Calculated properties

Sc3As2 in R-3m
functional: r2SCAN-L
volume of the conventional unit cell (hexagonal axes): 670.7 Å³
number of atoms in the cell: 30

trigonal TiFe4Co2Al2Si3 in #164
functional: r2SCAN
cell volume: 130.1 Å³
number of atoms in the cell: 12

monoclinic Li2ZnGeS4 in #7
functional: r2SCAN+rVV10
volume of the conventional unit cell: 316.2 Å³
number of atoms in the cell: 16
volume per atom: 19.76 Å³

cubic Cs2LiBiBr6 in #225
functional: LDA
unit-cell volume: 1272 Å³
number of formula units Z: 4

orthorhombic Mg3Hf2ZrNi3 in #38
functional: PBEsol
unit cell volume (18 atoms): 299.4 Å³

Ti2PtPdIn2 in P-6m2
functional: BEEF-vdW
volume of the conventional unit cell (Z = 1): 107.5 Å³

tetragonal ScGaN2 in #123
functional: vdW-DF-cx
unit cell volume: 42.74 Å³
number of formula units Z: 1

tetragonal ordered SnSe0.5S0.5 in #123
functional: r2SCAN+rVV10
cell volume V (4 atoms): 102.1 Å³
volume per atom: 25.53 Å³

cubic Sr3CaO4 in #221
functional: HSE06
cell volume V: 131.6 Å³
number of formula units Z: 1

trigonal TiV2Tc2Co in #164
functional: r2SCAN
unit cell volume: 80.76 Å³
number of atoms in the cell: 6

hexagonal La5Ga3 in #193
functional: PBEsol
remark: doubtful: it relaxed to a cell whose proportions differ from the given one's by over 8%
unit cell volume: 463.7 Å³
number of atoms in the cell: 16

Ta2GaC MAX phase
functional: PBE
cell volume (Z = 2): 115.0 Å³

tetragonal Cu2SiSe4 in #121
functional: r2SCAN
unit cell volume: 308.8 Å³
number of formula units Z: 2

tetragonal CH4N2Te in #129
functional: HSE06+D3(BJ)
conventional cell volume: 211.8 Å³
number of formula units Z: 2

Sc2Rh3Al in Cmmm
functional: r2SCAN
cell volume: 184.4 Å³
number of atoms in the cell: 12

trigonal HfZr3C2 in #164
functional: r2SCAN
unit-cell volume: 205.8 Å³
number of formula units Z: 2
volume per atom: 17.15 Å³

orthorhombic ordered CdS0.75Te0.25 in #31
functional: HISS
cell volume (16 atoms): 435.6 Å³

monoclinic AuSnAs in #5
functional: PBEsol
unit-cell volume: 290.1 Å³
number of formula units Z: 4

hexagonal KBeP in #194
functional: PBEsol
conventional cell volume: 122.3 Å³
number of formula units Z: 2

trigonal WTiS3Se in #156
functional: r2SCAN+D3(BJ)
cell volume: 114.5 Å³
number of atoms in the cell: 6

V17Si40 in C2
functional: r2SCAN
unit cell volume (Z = 2): 1491 Å³
volume per atom: 13.08 Å³

tetragonal HfZr4C4P in #139
functional: SevenNet-l3i5 (machine-learned potential)
unit cell volume: 283.1 Å³
number of atoms in the cell: 20
volume per atom: 14.15 Å³

AlGaAs2 in P4/mmm
functional: GFN1-xTB (tight binding)
cell volume V: 71.72 Å³
number of atoms in the cell: 4

tetragonal MgMn6SiO12 in #142
functional: r2SCAN+U
volume of the conventional unit cell: 1658 Å³
number of formula units Z: 8